Computed values

compound; space group; functional; electron mass (along b) [m_e]; electron mass (along c) [m_e]; electron mass (along a) [m_e]
Li₂HgSnF₈; #65; DFT-r2SCAN; 0.47; 0.76; 0.94